Simulation summary

FeW3(PO4)6 in #1; r²SCAN+U; ΔE_hull 3 meV per atom; calculated density 4.18 g cm⁻³
alumina in #61, at 300 K; r²SCAN; size of cubic forces relative to harmonic forces in per cent for classical thermal motion 10; Γ_4ph as a percentage of Γ_total for heat-carrying phonons 3; Wigner coherence term as a percentage of total κL 6
amorphous Ge37Sb5Se58; r²SCAN+rVV10 (remark: a learned potential made the glass; this method failed its lab check; its conductivities tend to be low); thermal conductivity (Allen-Feldman, 600 K) 0.170 W/(m·K)
MnFeSi2O6 in #15; r²SCAN+U; occupation n_3d per Mn atom 5.2; centroid of the occupied Mn 3d PDOS (E_VBM = 0) -2.26 eV; occupation n_3d per Fe atom 6.2; centroid of the occupied Fe 3d PDOS (E_VBM = 0) -3.21 eV; occupation n_3p per Si atom 0.9; centroid of the occupied Si 3p PDOS (E_VBM = 0) -6.09 eV
carbon tetrachloride phase III; r²SCAN+rVV10; ΔE_hull 0.0 meV per atom; cohesive energy (E_coh) 2.90 eV/atom; calculated density 2.13 g cm⁻³
LaOH in #166; HSE06; calculated direct gap Eg,dir 4.817 eV
C9H3Co2FO6 in C2/c; r²SCAN+rVV10; bulk elastic modulus 51 GPa
NaC3H2O3N3·H2O in P-1, holes; r²SCAN+SOC (remark: The holes are so heavy that they may hop rather than move in bands, which the calculation assumes); Seebeck coefficient (1e+18 cm⁻³ doping, 600 K) 837 μV K⁻¹; Seebeck coefficient (1e+19 cm⁻³ doping, 600 K) 639 μV K⁻¹; Seebeck coefficient (1e+20 cm⁻³ doping, 600 K) 441 μV K⁻¹; Seebeck coefficient (1e+21 cm⁻³ doping, 600 K) 242 μV K⁻¹
Y3Zr3RuBi2 in #189; r²SCAN+rVV10; electric field gradient Vzz at Ru 3.67 ×10²¹ V/m²; electric field gradient asymmetry η at the ruthenium nucleus 0.00; Ru NQCC (absolute value) 40.8 MHz; highest nuclear quadrupole resonance frequency of ruthenium 12.3 MHz; electric field gradient Vzz at Bi -11.1 ×10²¹ V/m²; electric field gradient asymmetry η at the bismuth nucleus 0.00
Mo3Rh4 in #71; r²SCAN; mean Bader charge on molybdenum atoms 0.74 e; mean Bader charge on rhodium atoms -0.56 e
CuIn3P2Te2 in #115; r²SCAN+rVV10; bulk elastic modulus 61 GPa
CoNiSn4 in #166; r²SCAN+rVV10; mean atomic volume 19 Å3/atom